Task: estimate the r2SCAN meta-GGA result for Nd<sub>6</sub>Mg<sub>23</sub>C [Fm-3m].
Answer: Im ε<sub>inter</sub> at ħω = 3 eV 8.9 and Im ε<sub>inter</sub> at ħω = 5 eV 2.7